Simulation summary

According to r2SCAN, rock-salt CsF has a conventional cell volume of 217.1 Å³ and a number of atoms in the cell of 8.

At the r2SCAN level, Ni2ZnB [Amm2] shows a cell volume of 157.6 Å³ and a number of atoms in the cell of 16.

At the HSE06+D3(BJ) level, C14H6Br2O2 [P-1] shows a unit-cell volume (48 atoms) of 560.7 Å³.

At the HSE06 level, InAl3P3As [P3m1] shows a volume of the conventional unit cell of 178.3 Å³ and a number of formula units Z of 1.

According to r2SCAN, hexagonal diamond Sn [P6_3/mmc] has a unit-cell volume of 141.4 Å³ and a number of atoms in the cell of 4.

According to PBEsol, RuRh8 [I4/mmm] has a volume of the unit cell (Z = 2) of 242.7 Å³ and a volume per atom of 13.48 Å³.

According to PBEsol, face-centered cubic Co has a cell volume of 42.11 Å³ and a number of atoms in the cell of 4.

According to SG4, Sr3CdIn2 [P4/mmm] has a conventional cell volume of 193.4 Å³, a number of formula units Z of 1 and a volume per atom of 32.23 Å³.

According to BEEF-vdW, CaRuAs [P4/nmm] has a unit cell volume of 123.4 Å³, a number of formula units Z of 2 and a volume per atom of 20.57 Å³.

At the r2SCAN level, Ca3TaN3 [Cmcm] shows a volume of the unit cell (28 atoms) of 477.7 Å³ and a volume per atom of 17.06 Å³.

According to r2SCAN, BaZrO3 [I4/mcm] (remark: doubtful) has a volume of the conventional unit cell (Z = 4) of 297.4 Å³.

According to r²SCAN+rVV10, La2Ag2Sn3 [Cmcm] has a conventional cell volume (28 atoms) of 727.2 Å³ and a volume per atom of 25.97 Å³.